Computed values

Task: estimate the r2SCAN meta-GGA result for Ti2NbAl3 (Cmmm, #65).
Answer: 3d-projected local density of states at the Fermi level per eV per titanium atom 1.08, 4d-projected local density of states at the Fermi level per eV per niobium atom 0.66 and 3p-projected local density of states at the Fermi level per eV per aluminum atom 0.17

Task: estimate the PET-OMat-S (machine-learned potential) result for MgLa2Ag (Fm-3m, #225).
Answer: Hill shear modulus 12.38 GPa, E_Hill 33.58 GPa, C11 45.29 GPa, C12 35.94 GPa, C44 23.17 GPa and νH 0.357

Q: What does r2SCAN + SOC give for electrons in BaTiOF4 (Pbcm) (remark: The electrons are so heavy that they may hop rather than move in bands, which the calculation assumes)?
A: The S (300 K, doping 1e+18 cm⁻³) is -756 uV/K, the S (300 K, doping 1e+19 cm⁻³) is -557 uV/K, the S (300 K, doping 1e+20 cm⁻³) is -358 uV/K and the S (300 K, doping 1e+21 cm⁻³) is -152 uV/K.

Q: What does r2SCAN+rVV10 give for SrPtTe (P63/mmc, #194)?
A: The percentage of solar radiation absorbed by an opaque slab is 62 %, the luminous transmittance of a 10 nm thick film is 29 %, the bandwidth of hyperbolic dispersion is 0.00 eV and the average interband ε₂ between 800 and 2500 nm is 8.1.

Q: What does r2SCAN+rVV10 give for C9H11FN2O5 (P21, #4)?
A: The occupation n_2p per C atom is 2.4, the C 2p-band center vs. VBM (occupied states) is -5.60 eV, the occupation n_1s per H atom is 0.6, the H 1s-band center vs. VBM (occupied states) is -5.75 eV, the occupation n_2p per O atom is 4.6 and the O 2p-band center vs. VBM (occupied states) is -3.42 eV.

Q: What does HSE06 hybrid DFT give for the phosphorus–carbon complex (P_Si–C_i) in 4H-silicon carbide (remark: shallow levels aren't counted)?
A: The most positive stable charge state is 3 e and the minimum stable defect charge q is -1 e.

Q: What does r2SCAN with HSE06 band edges give for Be vacancy in HgBeS2 (I-42d) (in the growth that favours it most) (remark: further charges may be stable)?
A: The E_f(q = +4, EF = E_VBM) is -0.03 eV, the E_f(q = +3, EF = E_VBM) is 0.14 eV, the E_f(q = +2, EF = E_VBM) is 0.22 eV, the E_f(q = +1, EF = E_VBM) is 1.25 eV, the E_f(q = 0, EF = E_VBM) is 1.79 eV and the E_f(q = -2, EF = E_VBM) is 3.71 eV.

Task: estimate the rVV10 result for tin selenide (P63mc, #186) (remark: without LO-TO splitting).
Answer: highest phonon wavenumber at q = 0 (without LO–TO splitting) 194 cm⁻¹

Q: What does r2SCAN meta-GGA give for a (100)-oriented surface of ordered Mg0.5Zn0.5Ag (Fm-3m, #225) (terminated by half a layer of MgZn over 2 Ag)?
A: The work function Φ is 3.9 eV.

Q: What does DFT-LDA give for ordered Mg0.75Hg0.25O (Pmmm, #47)?
A: The lowest optical phonon frequency at Γ (imaginary shown as negative) is -87.36 cm⁻¹.

Task: estimate the r2SCAN+rVV10 with HSE06 band edges result for a magnesium antisite on the mercury site (Mg_Hg) in Mg2HgSe3 (Cc, #9) (in the growth that favours it most).
Answer: E_f(q = 0, EF = E_VBM) -0.05 eV

Task: estimate the MACE-MPA-0 (machine-learned potential) result for Mg2Hg2Se3Te (R3m, #160) (-1% biaxial strain in the (11-20) plane).
Answer: lowest optical phonon frequency at Γ (imaginary shown as negative) 20.07 cm⁻¹

Q: What does GGA-PBEsol give for Cu2GaAsSe4 (I-42m, #121) (remark: doubtful: the cell is unstable against strain in DFT)?
A: The C11 is 82.12 GPa, the C12 is 63.26 GPa, the C13 is 58.32 GPa, the C33 is 79.24 GPa and the C44 is -7.56 GPa.

Q: What does HSE06 hybrid DFT give for MgLuNi2P2 (P-3m1, #164)?
A: The density of states within about 0.2 eV of the Fermi energy is 0.214 states/eV per atom.

Q: What does r2SCAN meta-GGA give for W2RhPt6 (C2/m)?
A: The bare intraband plasma frequency ħω_p is 5.20 eV, the lowest principal unscreened plasma frequency is 3.53 eV, the −ε′/ε″ (633 nm) is 0.21, the percentage of solar radiation absorbed by an opaque slab is 30 %, the luminous transmittance of a 10 nm thick film is 13 % and the bandwidth of hyperbolic dispersion is 0.00 eV.

Task: estimate the r2SCAN meta-GGA result for ScCoP (Pnma, #62).
Answer: G-modulus 102 GPa, Young's modulus of elasticity 252 GPa, Poisson ratio 0.23, density 5.46 g/cm³, bulk modulus (K) 155 GPa and elastic anisotropy (universal index) 0.20